Calculated properties

formula & space group & theory & result \\
\hline
Nb-V-Rh compound Nb$_{2}$VRh & P4$_{2}$/mmc, No. 131 & r²SCAN & electron occupation of the 4d subshell per niobium atom 4.3; centre of gravity of the occupied Nb 4d states with respect to the Fermi energy -2.30 eV; electron occupation of the 3d subshell per vanadium atom 3.8; centre of gravity of the occupied V 3d states with respect to the Fermi energy -1.40 eV; electron occupation of the 4d subshell per rhodium atom 8.1; centre of gravity of the occupied Rh 4d states with respect to the Fermi energy -3.19 eV \\
Fe-Rh compound FeRh$_{3}$ & I4/mmm, No. 139 & r²SCAN & electron occupation of the 3d subshell per iron atom 6.4; centre of gravity of the occupied Fe 3d states with respect to the Fermi energy -3.67 eV; electron occupation of the 4d subshell per rhodium atom 8.3; centre of gravity of the occupied Rh 4d states with respect to the Fermi energy -2.88 eV \\
Rh3PdSb2 & Pmc21 & r²SCAN & electron occupation of the 4d subshell per rhodium atom 8.5; centre of gravity of the occupied Rh 4d states with respect to the Fermi energy -2.56 eV; electron occupation of the 4d subshell per palladium atom 9.4; centre of gravity of the occupied Pd 4d states with respect to the Fermi energy -3.24 eV; electron occupation of the 5s subshell per antimony atom 1.5; centre of gravity of the occupied Sb 5s states with respect to the Fermi energy -10.83 eV \\
potassium ruthenium iridium oxide (KRuIrO$_{6}$) & P312, No. 149 & r²SCAN & electron occupation of the 3p subshell per potassium atom 6.0; centroid of the occupied K 3p PDOS (E$_{VBM}$ = 0) -11.96 eV; electron occupation of the 4d subshell per ruthenium atom 5.6; centroid of the occupied Ru 4d PDOS (E$_{VBM}$ = 0) -4.51 eV; electron occupation of the 5d subshell per iridium atom 6.1; centroid of the occupied Ir 5d PDOS (E$_{VBM}$ = 0) -5.12 eV \\
Zr-Pd-Zn-In compound Zr$_{3}$Pd$_{3}$ZnIn$_{2}$ & Amm2, No. 38 & r²SCAN & electron occupation of the 4d subshell per zirconium atom 3.0; centre of gravity of the occupied Zr 4d states with respect to the Fermi energy -2.21 eV; electron occupation of the 4d subshell per palladium atom 9.2; centre of gravity of the occupied Pd 4d states with respect to the Fermi energy -3.79 eV; electron occupation of the 3d subshell per zinc atom 9.9; centre of gravity of the occupied Zn 3d states with respect to the Fermi energy -7.19 eV \\
C11H11N3O2 & Cc & r²SCAN+rVV10 & electron occupation of the 2p subshell per nitrogen atom 3.3; centroid of the occupied N 2p PDOS (E$_{VBM}$ = 0) -4.54 eV \\
S1 Sb1 Y3 & Cmcm, No. 63 & r²SCAN+rVV10 & electron occupation of the 4d subshell per yttrium atom 2.2; centre of gravity of the occupied Y 4d states with respect to the Fermi energy -2.30 eV; electron occupation of the 5s subshell per antimony atom 1.5; centre of gravity of the occupied Sb 5s states with respect to the Fermi energy -9.89 eV; electron occupation of the 5p subshell per antimony atom 3.8; centre of gravity of the occupied Sb 5p states with respect to the Fermi energy -3.09 eV \\
sodium cerium yttrium telluride (Na$_{2}$CeYTe$_{4}$) & P2/m, No. 10 & r²SCAN+rVV10 & electron occupation of the 5p subshell per tellurium atom 4.8; centroid of the occupied Te 5p PDOS (E$_{VBM}$ = 0) -2.30 eV \\
Eu-Zn-Ga compound Eu$_{2}$ZnGa & Fm-3m, No. 225 & r²SCAN & electron occupation of the 4s subshell per gallium atom 1.2; centre of gravity of the occupied Ga 4s states with respect to the Fermi energy -5.93 eV; electron occupation of the 4p subshell per gallium atom 2.2; centre of gravity of the occupied Ga 4p states with respect to the Fermi energy -1.33 eV \\
Ru5IrGa6 & Immm & r²SCAN & electron occupation of the 4p subshell per gallium atom 2.0; centre of gravity of the occupied Ga 4p states with respect to the Fermi energy -4.15 eV \\
SbNH3F6 & C2/c & r²SCAN+rVV10 & electron occupation of the 5s subshell per antimony atom 0.6; centroid of the occupied Sb 5s PDOS (E$_{VBM}$ = 0) -6.60 eV; electron occupation of the 5p subshell per antimony atom 0.8; centroid of the occupied Sb 5p PDOS (E$_{VBM}$ = 0) -3.40 eV; electron occupation of the 2p subshell per nitrogen atom 3.7; centroid of the occupied N 2p PDOS (E$_{VBM}$ = 0) -5.99 eV \\
KSrHgI5 & C2/c & r²SCAN+rVV10 & electron occupation of the 3p subshell per potassium atom 6.0; centroid of the occupied K 3p PDOS (E$_{VBM}$ = 0) -12.97 eV; electron occupation of the 5d subshell per mercury atom 10; centroid of the occupied Hg 5d PDOS (E$_{VBM}$ = 0) -5.97 eV; electron occupation of the 5p subshell per iodine atom 5.6; centroid of the occupied I 5p PDOS (E$_{VBM}$ = 0) -1.16 eV \\
As1 Cr1 O6 Pa1 & P-31c, No. 163 & r²SCAN+U & electron occupation of the 4s subshell per arsenic atom 1.3; centre of gravity of the occupied As 4s states with respect to the Fermi energy -8.95 eV; electron occupation of the 4p subshell per arsenic atom 1.4; centre of gravity of the occupied As 4p states with respect to the Fermi energy -6.61 eV; electron occupation of the 2p subshell per oxygen atom 4.7; centre of gravity of the occupied O 2p states with respect to the Fermi energy -4.14 eV \\
vanadium manganese silicide (VMnSi) & P-62m, No. 189 & r²SCAN & electron occupation of the 3d subshell per vanadium atom 4.1; centre of gravity of the occupied V 3d states with respect to the Fermi energy -1.88 eV; electron occupation of the 3d subshell per manganese atom 5.9; centre of gravity of the occupied Mn 3d states with respect to the Fermi energy -2.39 eV; electron occupation of the 3p subshell per silicon atom 3.2; centre of gravity of the occupied Si 3p states with respect to the Fermi energy -3.85 eV \\
rubidium scandium plutonium selenide (Rb$_{4}$ScPu$_{3}$Se$_{8}$) & R-3m, No. 166 & r²SCAN+rVV10 & electron occupation of the 4p subshell per rubidium atom 6.0; centroid of the occupied Rb 4p PDOS (E$_{VBM}$ = 0) -11.56 eV; electron occupation of the 3d subshell per scandium atom 1.5; electron occupation of the 6d subshell per plutonium atom 2.0; electron occupation of the 5f subshell per plutonium atom 5.3; centroid of the occupied Pu 5f PDOS (E$_{VBM}$ = 0) -0.74 eV \\
Ca2PdPtGe4 & Amm2 & r²SCAN & electron occupation of the 4d subshell per palladium atom 9.3; centre of gravity of the occupied Pd 4d states with respect to the Fermi energy -3.75 eV; electron occupation of the 5d subshell per platinum atom 9.0; centre of gravity of the occupied Pt 5d states with respect to the Fermi energy -3.91 eV; electron occupation of the 4s subshell per germanium atom 1.6; centre of gravity of the occupied Ge 4s states with respect to the Fermi energy -8.52 eV \\